First-principles data

| crystal | symmetry | case | method | frequency below which heat is carried (50%) [cm-1] | frequency below which heat is carried (90%) [cm-1] |
|---|---|---|---|---|---|
| tetragonal Ba₂CrWO₆ | I4/mmm | at a temperature of 600 K | r2SCAN+U | 74 | 334 |
| tetragonal CaFeAsF | P4/nmm | at a temperature of 300 K | r²SCAN | 73 | 227 |
| chalcopyrite InAlAs2 | I-42d | at 600 K | r2SCAN+rVV10 | 37 | 99 |
| monoclinic K₂CN₂ | C2/m | at a temperature of 300 K | r²SCAN | 77 | 140 |
| orthorhombic MgAuO₂ | Cmmm | at a temperature of 600 K | r²SCAN | 74 | 248 |
| Er6CoBr10 | P-1 | at 600 K | r2SCAN+rVV10 | 23 | 62 |
| monoclinic CaBi₂O₄ | C2/m | at a temperature of 600 K | r2SCAN+rVV10 | 51 | 256 |
| cubic Sr₂FeAsO₆ | Fm-3m | at a temperature of 300 K | r2SCAN+U | 110 | 260 |
| luzonite-type InGa₃P₄ | P-43m | at a temperature of 600 K | r²SCAN | 58 | 105 |